Simulation summary

Task: estimate the r2SCAN+U result for Ni4TeO8 in C2/m.
Answer: magnetic moment per formula unit 2.00 μB

Task: estimate the PBEsol result for monoclinic chromium hafnium nitride CrHf7N4 in Pm.
Answer: total magnetic moment 0.00 μB per formula unit

Q: What does PBEsol+SOC give for monoclinic VAu5 intermetallic in P2/m?
A: The magnetic moment is 0.00 μB/formula unit.

Q: What does r2SCAN give for NaSrSn2 in Cmcm?
A: The net magnetic moment is 0.00 μB/formula unit.

Task: estimate the r2SCAN result for CoNiZn2 in P4/mmm.
Answer: magnetic moment per formula unit 1.49 μB

Q: What does r2SCAN+U give for magnesite (magnesium carbonate) in R-3c?
A: The total spin moment is 0.00 μB per formula unit.

Q: What does r2SCAN give for Li2CrVO4 in P4122?
A: The magnetic moment is 1.00 μB/formula unit.

Task: estimate the r2SCAN+rVV10 result for tetragonal mercury aluminum sulfide HgAl2S4 in I-4.
Answer: net moment 0.00 μB per formula unit

Q: What does r2SCAN give for rhombohedral GdIr3 intermetallic in R-3m?
A: The net magnetic moment is 6.91 μB per formula unit.

Task: estimate the r2SCAN+rVV10 result for orthorhombic Zr2IBr3 in Pmn2_1.
Answer: total magnetic moment per formula unit 0.00 μB

Task: estimate the RPBE result for IrCo2 in P-3m1 (remark: not the ground state).
Answer: magnetic moment per formula unit 3.43 μB

Task: estimate the r2SCAN result for tetragonal Pt6AlPb intermetallic in I4/mmm.
Answer: magnetic moment per formula unit 0.00 μB

Task: estimate the MS-B86bl result for monoclinic chromium bismuth telluride CrBi4Te7 in C2/m (remark: another spin order may be lower).
Answer: net moment per formula unit 4.00 μB

Task: estimate the r2SCAN+rVV10 result for tetragonal magnesium selenide Mg5Se3 in I4/mmm.
Answer: total spin moment per formula unit 0.00 μB

Q: What does LDA give for trigonal indium manganese vanadium fluoride InMnVF6 in P312 (remark: another spin order may be lower)?
A: The magnetic moment per formula unit is 7.00 μB.

Q: What does r2SCAN give for Be14C5N3 in R-3m?
A: The magnetic moment per formula unit is 0.00 μB.

Task: estimate the r2SCAN result for trigonal Lu4O5S in P-3m1.
Answer: total spin moment per formula unit 0.00 μB

Task: estimate the r2SCAN result for monoclinic AuAsO4 in C2/c.
Answer: net magnetic moment 0.00 μB per formula unit

Task: estimate the r2SCAN result for tetragonal V3MoMn2 intermetallic in P4/mmm.
Answer: magnetic moment 0.00 μB/formula unit

Task: estimate the rev-vdW-DF2 result for (NS2)7(NTeS)(AsF6)8 in Cm.
Answer: net magnetic moment 0.00 μB per formula unit

Task: estimate the LDA (VWN) result for L12-ordered Fe3Pt.
Answer: net magnetic moment per formula unit 8.25 μB

Q: What does r2SCAN give for tetragonal chromium manganese nickel nitride CrMn2NiN in P-4m2?
A: The total spin moment per formula unit is 0.00 μB.

Q: What does r2SCAN+rVV10 give for tetragonal neodymium bismuth telluride Nd4Bi3Te in I4/mmm (remark: 4f moments left out)?
A: The magnetic moment is 0.00 μB/formula unit.

Task: estimate the r2SCANh result for tetragonal BiNdO2Cl2 in P4mm (remark: 4f moments left out).
Answer: total spin moment per formula unit 0.00 μB